Calculated properties

With mBEEF, we obtain for As₂BrISr₄ [R3̄m, No. 166] a computed smallest valence-to-conduction band gap at the same k-point of 2.300 eV.
With TASK, we obtain for BrNaO₆Ra₂ [Fm3̄m, No. 225] ((001) in-plane biaxial strain of -1%) a computed smallest valence-to-conduction band gap at the same k-point of 2.266 eV.